First-principles data

* ordered NbSe<sub>0.5</sub>S<sub>0.5</sub> [No. 8]: PBEsol+DMFT γ 3.718 mJ/(mol K²)
* SrNiAs2 [Cmcm]: PBEsol+DMFT γ 2.816 mJ/(mol K²)
* ordered CaPt<sub>2</sub>Ge<sub>1.5</sub>Si<sub>0.5</sub> [No. 115]: DFT-r2SCAN formation energy relative to the convex hull 21 meV atom⁻¹, cohesive energy 5.19 eV per atom, N(E<sub>F</sub>) 0.41 per eV per atom, γ<sub>bare</sub> 4.80 mJ/(mol K²), D<sub>calc</sub> 9.97 g/cm³, spin-orbit-corrected formation energy per atom -0.853 eV per atom
* CsK<sub>2</sub>Cu<sub>2</sub>F<sub>7</sub> [No. 139]: DFT-r2SCAN formation energy relative to the convex hull 58 meV atom⁻¹, cohesive energy 3.79 eV per atom, N(E<sub>F</sub>) 0.16 per eV per atom, γ<sub>bare</sub> 4.6 mJ/(mol K²), D<sub>calc</sub> 4.31 g/cm³
* Si<sub>0.5</sub>B<sub>0.22</sub>Mg<sub>0.18</sub>Al<sub>0.1</sub>O<sub>1.66</sub> glass: r2SCAN+rVV10 (remark: a learned potential made the glass) S<sub>vib</sub>(300 K) 1.72 k_B per atom, phonon zero-point energy 104 meV atom⁻¹
* HfNi2Si2 [P4/nmm]: DFT-r2SCAN formation energy relative to the convex hull 7 meV atom⁻¹, cohesive energy 5.77 eV per atom, N(E<sub>F</sub>) 0.36 per eV per atom, γ<sub>bare</sub> 4.30 mJ/(mol K²), D<sub>calc</sub> 8.80 g/cm³, spin-orbit-corrected formation energy per atom -0.765 eV per atom
* ZnGeAsP [No. 9]: DFT-r2SCAN S<sub>vib</sub>(50 K) 11.6 J/(mol K), S<sub>vib</sub>(100 K) 37.2 J/(mol K), S<sub>vib</sub>(200 K) 84.0 J/(mol K), S<sub>vib</sub>(298 K) 118.4 J/(mol K), S<sub>vib</sub>(600 K) 184.4 J/(mol K), S<sub>vib</sub>(1000 K) 234.4 J/(mol K)
* Ta<sub>5</sub>Mn [No. 12]: DFT-r2SCAN formation energy relative to the convex hull 69 meV atom⁻¹, cohesive energy 7.15 eV per atom, N(E<sub>F</sub>) 0.91 per eV per atom, γ<sub>bare</sub> 12.90 mJ/(mol K²), D<sub>calc</sub> 15.82 g/cm³, spin-orbit-corrected formation energy per atom 0.011 eV per atom
* CaI2 [P-3m1]: r2SCAN+rVV10 heat capacity at constant volume (50 K) 41.4 J/(mol K), heat capacity at constant volume (100 K) 60.9 J/(mol K), heat capacity at constant volume (200 K) 70.5 J/(mol K), heat capacity at constant volume (298 K) 72.9 J/(mol K), heat capacity at constant volume (600 K) 74.4 J/(mol K), heat capacity at constant volume (1000 K) 74.7 J/(mol K) [experiment: heat capacity = 18.4 cal/(mol K) (298.15 K)]
* LaCo<sub>6</sub>Ge<sub>4</sub> [No. 187]: DFT-r2SCAN formation energy relative to the convex hull 81 meV atom⁻¹, cohesive energy 4.55 eV per atom, N(E<sub>F</sub>) 0.46 per eV per atom, γ<sub>bare</sub> 12.0 mJ/(mol K²), D<sub>calc</sub> 8.47 g/cm³
* MgLu<sub>2</sub>HfO<sub>6</sub> [No. 148]: DFT-PBEsol minimum optical phonon frequency ω<sub>min</sub> at the Γ point (imaginary modes negative) 110.3 1/cm, mean clamped-ion dielectric constant 4.159, mean linear expansion coefficient α at 300 K 3.493 ppm/°C, Grüneisen coefficient at a temperature of 300 K 0.400, heat capacity C<sub>p</sub> at 300 K 196.6 J/(mol K), entropy at 298.15 K 205.6 J/(mol K)
* Mg<sub>2</sub>PdAu [No. 123]: DFT-r2SCAN formation energy relative to the convex hull 1 meV atom⁻¹, cohesive energy 3.40 eV per atom, N(E<sub>F</sub>) 0.30 per eV per atom, γ<sub>bare</sub> 2.80 mJ/(mol K²), D<sub>calc</sub> 8.81 g/cm³, spin-orbit-corrected formation energy per atom -0.669 eV per atom
* BaIrIn<sub>4</sub> [No. 51]: DFT-r2SCAN formation energy relative to the convex hull 2 meV atom⁻¹, cohesive energy 3.61 eV per atom, N(E<sub>F</sub>) 0.29 per eV per atom, γ<sub>bare</sub> 4.14 mJ/(mol K²), D<sub>calc</sub> 8.52 g/cm³, spin-orbit-corrected formation energy per atom -0.481 eV per atom
* ordered YNi<sub>4</sub>Si<sub>0.5</sub>Ge<sub>0.5</sub> [No. 71]: PBEsol+DMFT γ 11.484 mJ/(mol K²)
* ZrO<sub>2</sub> (zirconium oxide) [No. 137], P = 5 GPa: DFT-r2SCAN entropy at 298.15 K 51.87 J/(mol K) [experiment: ZrO2 (α, P21/c) at ambient pressure: standard entropy = 12.03 cal/(mol K) (298 K)]
* MgMoAu<sub>2</sub> [No. 123]: PBEsol+DMFT γ 5.556 mJ/(mol K²)
* TiMo<sub>5</sub> [No. 65], in the unit cell of VMo<sub>5</sub>: PBEsol+DMFT γ 6.708 mJ/(mol K²)
* NiCr<sub>5</sub>S<sub>8</sub> [No. 10]: DFT-r2SCAN formation energy relative to the convex hull 13 meV atom⁻¹, cohesive energy 4.22 eV per atom, N(E<sub>F</sub>) 0.21 per eV per atom, γ<sub>bare</sub> 6.9 mJ/(mol K²), D<sub>calc</sub> 4.09 g/cm³
* MoGeO<sub>2</sub> [No. 166]: PBEsol+DMFT γ 3.308 mJ/(mol K²)
* Ti<sub>2</sub>VC<sub>3</sub> [No. 164]: r2SCAN, harmonic, at constant volume constant-volume heat capacity at 298 K (r2SCAN, harmonic approximation) 102.0 J/(mol K)
* Rb<sub>3</sub>TlNp<sub>2</sub>Te<sub>6</sub> [No. 12]: r2SCAN+rVV10 formation energy relative to the convex hull 39 meV atom⁻¹, cohesive energy 3.62 eV per atom, N(E<sub>F</sub>) 0.26 per eV per atom, γ<sub>bare</sub> 7.3 mJ/(mol K²), D<sub>calc</sub> 6.07 g/cm³, spin-orbit-corrected formation energy per atom -1.117 eV per atom
* HfPt5 [Cmmm]: DFT-r2SCAN formation energy relative to the convex hull 12 meV atom⁻¹, cohesive energy 6.58 eV per atom, N(E<sub>F</sub>) 0.64 per eV per atom, γ<sub>bare</sub> 9.06 mJ/(mol K²), D<sub>calc</sub> 20.12 g/cm³, spin-orbit-corrected formation energy per atom -0.760 eV per atom
* NiCoPd<sub>2</sub>Te<sub>6</sub> [No. 146]: DFT-r2SCAN formation energy relative to the convex hull 82 meV atom⁻¹, cohesive energy 3.31 eV per atom, N(E<sub>F</sub>) 0.55 per eV per atom, γ<sub>bare</sub> 13.0 mJ/(mol K²), D<sub>calc</sub> 7.81 g/cm³, spin-orbit-corrected formation energy per atom -0.191 eV per atom
* WCoNi<sub>2</sub>Ge<sub>2</sub> [No. 99], in the unit cell of WPdNi<sub>2</sub>Ge<sub>2</sub>: PBEsol+DMFT γ 32.544 mJ/(mol K²)